At the r2SCAN+SOC level, p-type carriers in Ca3SiO5 (P6_3mc) shows a highest power factor over relaxation time (300 K) of 20 ×10¹⁰ W/(m K² s), a highest power factor over relaxation time (600 K) of 28 ×10¹⁰ W/(m K² s) and a highest power factor over relaxation time (900 K) of 33 ×10¹⁰ W/(m K² s).
At the HSE06+SOC level, electrons in RbSr2Nb3O10 (P4/mmm) shows a highest power factor over relaxation time (300 K) of 3.9 ×10¹⁰ W/(m K² s), a highest power factor over relaxation time (600 K) of 7.6 ×10¹⁰ W/(m K² s) and a highest power factor over relaxation time (900 K) of 11 ×10¹⁰ W/(m K² s).
According to r2SCAN+SOC, conduction-band electrons in InTeO3Cl (P2_1/c) has a highest power factor over relaxation time (300 K) of 13 ×10¹⁰ W/(m K² s), a highest power factor over relaxation time (600 K) of 30 ×10¹⁰ W/(m K² s) and a highest power factor over relaxation time (900 K) of 41 ×10¹⁰ W/(m K² s).
According to HSE06+SOC, electrons in RbCdZrF7 (Cmcm) has a highest power factor over relaxation time (300 K) of 3.2 ×10¹⁰ W/(m K² s) and a highest power factor over relaxation time (900 K) of 15 ×10¹⁰ W/(m K² s).
According to HSE06+SOC, p-type carriers in Be2CaP2 (P-3m1) has a highest power factor over relaxation time (300 K) of 6.0 ×10¹⁰ W/(m K² s), a highest power factor over relaxation time (600 K) of 17 ×10¹⁰ W/(m K² s) and a highest power factor over relaxation time (900 K) of 31 ×10¹⁰ W/(m K² s).
At the r2SCAN+SOC level, conduction-band electrons in Ag2SrGeSeS3 (P1) (remark: The undoped crystal's own electrons and holes change the coefficient by 10 μV/K or more up to 10¹⁸ per cm³ at 900 K, and the second set's often at heavier doping and lower temperature too. Those values hang on the gap, and on giving electrons and holes the same relaxation time. r2SCAN usually makes a gap too narrow. HSE06 gives these bands a gap of 1.25 eV) shows a highest power factor over relaxation time (with a coefficient of at least 100 microvolt per K, 300 K) of 3.1 ×10¹⁰ W/(m K² s), a highest power factor over relaxation time (with a coefficient of at least 100 microvolt per K, 600 K) of 13 ×10¹⁰ W/(m K² s) and a highest power factor over relaxation time (with a coefficient of at least 100 microvolt per K, 900 K) of 28 ×10¹⁰ W/(m K² s).
According to r2SCAN+SOC, conduction-band electrons in Nb4SnBa6O18 (R-3m) has a highest power factor over relaxation time (300 K) of 22 ×10¹⁰ W/(m K² s), a highest power factor over relaxation time (600 K) of 36 ×10¹⁰ W/(m K² s) and a highest power factor over relaxation time (900 K) of 42 ×10¹⁰ W/(m K² s).
According to r2SCAN+SOC, electrons in C7H6CuIN4 (C2) (remark: The electrons are so heavy that they may hop rather than move in bands, which the calculation assumes) has a highest power factor over relaxation time (300 K) of 8.3 ×10¹⁰ W/(m K² s), a highest power factor over relaxation time (600 K) of 7.3 ×10¹⁰ W/(m K² s) and a highest power factor over relaxation time (900 K) of 6.1 ×10¹⁰ W/(m K² s).
At the HSE06+SOC level, holes in Ca5Al2Sb6 (Pbam) shows a highest power factor over relaxation time (300 K) of 11 ×10¹⁰ W/(m K² s), a highest power factor over relaxation time (600 K) of 20 ×10¹⁰ W/(m K² s) and a highest power factor over relaxation time (900 K) of 25 ×10¹⁰ W/(m K² s).
At the r2SCAN+SOC level, holes in Ba3Zr2O7 (I4/mmm) shows a highest power factor over relaxation time (300 K) of 25 ×10¹⁰ W/(m K² s), a highest power factor over relaxation time (600 K) of 34 ×10¹⁰ W/(m K² s) and a highest power factor over relaxation time (900 K) of 38 ×10¹⁰ W/(m K² s).
According to HSE06+SOC, p-type carriers in trigonal Se (P3_121) has a highest power factor over relaxation time (300 K) of 37 ×10¹⁰ W/(m K² s), a highest power factor over relaxation time (600 K) of 68 ×10¹⁰ W/(m K² s) and a highest power factor over relaxation time (900 K) of 93 ×10¹⁰ W/(m K² s).
At the HSE06+SOC level, electrons in KNa2AuO2 (Pnnm) shows a highest power factor over relaxation time (300 K) of 21 ×10¹⁰ W/(m K² s), a highest power factor over relaxation time (600 K) of 48 ×10¹⁰ W/(m K² s) and a highest power factor over relaxation time (900 K) of 71 ×10¹⁰ W/(m K² s).